DFT results

Compound  Space group  Method  Distance to the convex hull [meV/atom]  Cohesive energy [eV/atom]  Theoretical density [g/cm^3]  DFT+SOC formation energy [eV/atom]
K2Pu3O8(SeO3)2  P-1  r2SCAN  0.0  4.87  5.60  -2.234